Computed values

Task: estimate the r2SCAN meta-GGA result for a neutral Sn vacancy in Cu3Sn (space group P63/mmc) (Sn-rich) (remark: ends as Cu on Sn's site beside a vacancy of Cu).
Answer: defect formation energy (no ionic relaxation) 1.67 eV and change in net magnetic moment 0.0 μB

Q: What does r2SCAN meta-GGA give for a neutral cadmium vacancy (V_Cd) in beryllium cadmium tin phosphide (BeCdSn₂P₄) (space group I4̄) (Cd-rich)?
A: The defect formation energy (no ionic relaxation) is 3.47 eV.

Task: estimate the r2SCAN meta-GGA result for a neutral Gd vacancy in GdScO3 (space group Pnma) (Gd-rich).
Answer: defect formation energy (no ionic relaxation) 15.04 eV and change in net magnetic moment 6 μB

Q: What does r2SCAN meta-GGA give for a neutral oxygen vacancy (V_O) in strontium zinc oxide (Sr₂ZnO₃) (space group Pnma) (O-rich growth conditions, 4c site at fractional coordinates (0.02, 0.25, 0.4))?
A: The defect formation energy (no ionic relaxation) is 5.18 eV and the change in net magnetic moment is 0.0 μB.